formula  space group  case  theory  remark  result  experiment
Sc5GeBi2  Pnma  -  DFT (r2SCAN)  -  mean Bader charge (Sc) 1.25 e; mean Bader charge (Ge) -2.42 e; mean Bader charge (Bi) -1.91 e  -
ordered In0.5Ga0.5P0.5Sb0.5  P-4m2, No. 115  -  DFT (r2SCAN)  -  lattice constant a 4.241 Å; lattice constant c 12.10 Å  -
BaTa2O11P2  R-3m, No. 166  -  r2SCAN shifted to the HSE06 gap  -  onset of direct absorption at 1 per μm 4.58 eV; calculated onset above band gap 0.23 eV; onset of direct absorption at 10 per μm 5.13 eV; direct absorption at 589 nm 0.00 per μm; efficiency of an ideal solar cell 0.5 μm thick by direct absorption 0.0 %  -
arsenopyrite-type IrN2  -  -  DFT (r2SCAN)  -  vibrational free energy (50 K) 98 meV/atom; vibrational free energy (100 K) 98 meV/atom; vibrational free energy (200 K) 93 meV/atom; vibrational free energy (298 K) 83 meV/atom; vibrational free energy (600 K) 23 meV/atom; vibrational free energy (1000 K) -106 meV/atom  -
Cs2PoAt6  Fm-3m  (111) surface, 6.9 Å film  hybrid DFT (HSE06)  -  surface energy 0.0 J/m²  -
non-crystalline 58.7In2O3-28.6WO3-12.7ZnO (mol%)  -  -  r2SCAN+rVV10  a learned potential made the glass  mean Born charge (In) 3.37 e; mean Born charge (O) -2.15 e; mean Born charge (W) 5.83 e; mean Born charge (Zn) 2.21 e  -
Li2Si  R-3m, No. 166  -  G0W0 from r2SCAN  -  lifetime of electrons at 2 eV by G0W0 5.6 fs; inelastic mean free path of electrons at 2 eV by G0W0 3.1 nm; inelastic mean free path of electrons at 5 eV by G0W0 1.2 nm; lifetime of holes at 2 eV by G0W0 5.4 fs; inelastic mean free path of holes at 2 eV by G0W0 2.0 nm  -
ordered In0.5Al0.5P0.25As0.75  Amm2, No. 38  -  TASK  -  calculated widest gap near the Fermi level 2.121 eV; calculated gap between filled and empty levels 2.121 eV  -
marcasite FeS2  Pnnm, No. 58  Fe vacancy defect (Vac_Fe)  r2SCAN with HSE06 band edges  further charges may be stable  zero phonon line (hole capture at charge -2) 1.15 eV; relaxation energy (hole capture at charge -2) 0.09 eV; emission peak if radiative (hole capture at charge -2) 1.07 eV; emission width at 300 K (hole capture at charge -2) 0.16 eV  -
Nb2SrO6  P63/mcm, No. 193  -  r2SCAN + SOC  -  valence spin splitting 0.00 meV; valence spin splitting coefficient α 0.00 eV Å; conduction spin splitting 0.00 meV; conduction spin splitting coefficient α 0.00 eV Å  -
MnBa2TeSe2  Pnma, No. 62  -  r2SCAN+rVV10  -  distance to the next valence band of its spin 0.14 eV  -
CrNaF6  R-3, No. 148  -  r2SCAN+U  the magnetic order is undecided  largest atomic moment 0.86 μB; magnetisation 0.11 T; lead of parallel spins over the best other order 0.0 meV per magnetic atom  -
Ta4Mn11O21  P-3c1, No. 165  -  r2SCAN+U  -  energy above hull 12 meV/atom; density 6.50 g/cm³; formation energy with spin-orbit coupling -2.497 eV/atom  -
Y3AgAl8  R3m  -  DFT (r2SCAN)  -  resistivity times mean free path along worst axis 30.3 ×10⁻¹⁶ Ω m²  -
VTa9O25  I-4, No. 82  F substituting for O (F_O), site 8g at 0.18 0.78 0.01  hybrid DFT (HSE06)  further charges may be stable  transition level above valence band (+1/0) 3.10 eV; transition level below conduction band (+1/0) 0.95 eV  -
MnCaRb2F6  Fm-3m, No. 225  -  r2SCAN+U  -  Curie Weiss temperature -0.75 K  -
SbTeAt  C2/m, No. 12  -  r2SCAN shifted to the HSE06 gap + SOC  -  refractive index at 589 nm (at 7° from c) 3.69; refractive index at 589 nm (along b) 4.31; refractive index at 589 nm (nearly perpendicular to the bc plane) 4.76  -
HfSrAs2O8  P-3m1, No. 164  -  DFT (r2SCAN)  -  volume 15 Å³ per atom  -
CrB-type ZrSi (100) surface  -  9.3 Å film  hybrid DFT (HSE06)  -  calculated band gap 0.0 eV  bulk ZrSi (phase not stated): band gap = 0 eV (metallic, no gap)
ordered Cd0.5Zn0.5S0.75Se0.25  R3m, No. 160  -  DFT-PBEsol  -  hole mass (harmonic mean over directions) 0.289 m_e; shear modulus (Hill average) 22.70 GPa; Young's modulus (Hill average) 61.02 GPa; elastic constant C11 99.35 GPa; elastic constant C12 47.61 GPa  -
MnNi2Se4  C2/m, No. 12  -  DFT (r2SCAN)  -  shear modulus 30.6 GPa; Young's modulus 79.6 GPa; Poisson ratio 0.30; density 6.34 g/cm³; hydrostatic bulk modulus 63.9 GPa; universal anisotropy index 0.31  -
C11H18N4S3  P21, No. 4  -  r2SCAN+rVV10  -  elastic constant (C44) 6.6 GPa; elastic constant (C55) 6.6 GPa; elastic constant (C66) 9.7 GPa; elastic constant (C15) 0.0 GPa; elastic constant (C25) 1.5 GPa; elastic constant (C35) -1.6 GPa  -
PtCaSr2Ba  P4/mmm, No. 123  -  DFT (r2SCAN)  -  mean Bader basin volume (Ba) 50.4 Å³; mean Bader basin volume (Sr) 30.4 Å³; mean Bader basin volume (Ca) 36.1 Å³; mean Bader basin volume (Pt) 61.0 Å³  -
ordered In0.4Al0.6P0.6As0.4 (010) surface  Cm, No. 8  4.0 Å film  DFT (r2SCAN)  -  surface electron affinity 3.5 eV  -